* B20 MnSi (space group P2_13): r²SCAN mean energy of a set of vacancies 1.61 eV
* Ru2AlSi (space group Fm-3m): r²SCAN mean energy of a set of vacancies 2.17 eV
* Co3Be2Si (space group P-3m1): r²SCAN mean energy of a set of vacancies 2.07 eV
* Mn5Rh2 (space group C2/m): r²SCAN mean energy of a set of vacancies 1.77 eV
* Sc5Zr7Ni8Cu4Sn12 (space group Pm): r²SCAN mean energy of a set of vacancies 2.33 eV
* Ti3Mo2Ge3 (space group P63/mcm): r²SCAN mean energy of a set of vacancies 1.69 eV